First-principles data

[r2SCAN] orthorhombic MoNi6Sb (Pmm2, orthorhombic): Mo 4d partial density of states at the Fermi level per eV per Mo atom = 1.31, Ni 3d partial density of states at the Fermi level per eV per Ni atom = 0.62, Sb 5s partial density of states at the Fermi level per eV per Sb atom = 0.050, Sb 5p partial density of states at the Fermi level per eV per Sb atom = 0.20
[r2SCAN + SOC] TaCrMnGa (F-43m): orbital contribution to the Ta magnetic moment with spins oriented along the a axis = -0.045 Bohr magnetons, orbital contribution to the Cr magnetic moment with spins oriented along the a axis = -0.045 Bohr magnetons
[r2SCAN] CrNi3 (I4/mmm): Js = 0.10 T, spin polarisation P(EF) = -24 %
[r2SCAN] monoclinic N6NbZr5 (C2/m, monoclinic): avg. Bader charge (Zr) = 2.02 e, avg. Bader charge (Nb) = 1.58 e, avg. Bader charge (N) = -1.95 e